Computed values

crystal; space group; case; theory; result
MgMnSi; P4/nmm; -; DFT (PBEsol); "C13 56.77 GPa; C33 173.7 GPa; C44 47.65 GPa; maximum local spin moment 1.795 μ_B; Poisson's ratio (Voigt–Reuss–Hill average) 0.272; polycrystalline longitudinal sound velocity 6.625 km/s"
Cu2ZrCl6; R3; -; rVV10; "C13 9.49 GPa; C33 32.25 GPa; C44 5.39 GPa; Poisson's ratio (Voigt–Reuss–Hill average) 0.316"
ScCu2O4; I4_1/a; on the lattice of GdCu2O4; DFT (PBEsol); "C13 53.18 GPa; C33 181.0 GPa; C44 34.26 GPa; maximum local spin moment 0.218 μ_B; Poisson's ratio (Voigt–Reuss–Hill average) 0.381; polycrystalline longitudinal sound velocity 5.098 km/s"
Ba3SiS5; I4/mcm; -; DFT (PBEsol); "C13 36.40 GPa; C33 76.91 GPa; C44 36.89 GPa; Poisson's ratio (Voigt–Reuss–Hill average) 0.257; polycrystalline longitudinal sound velocity 4.301 km/s; aggregate shear-wave velocity VS 2.460 km/s"
TaCuZn2; P4/mmm; -; DFT (PBEsol); "C13 128.4 GPa; C33 179.6 GPa; C44 114.2 GPa; Poisson's ratio (Voigt–Reuss–Hill average) 0.307; polycrystalline longitudinal sound velocity 4.690 km/s; aggregate shear-wave velocity VS 2.477 km/s"
Cd4SSe2Te; P-4m2; -; r2SCAN meta-GGA; "C13 44.88 GPa; C33 59.20 GPa; C44 21.61 GPa; Poisson's ratio (Voigt–Reuss–Hill average) 0.364; polycrystalline longitudinal sound velocity 3.629 km/s; aggregate shear-wave velocity VS 1.678 km/s"
BaCa3Mg4Sb4H4; I4mm; -; r2SCAN meta-GGA; "C13 25.27 GPa; C33 48.75 GPa; C44 24.71 GPa; Poisson's ratio (Voigt–Reuss–Hill average) 0.241; polycrystalline longitudinal sound velocity 4.254 km/s; aggregate shear-wave velocity VS 2.485 km/s"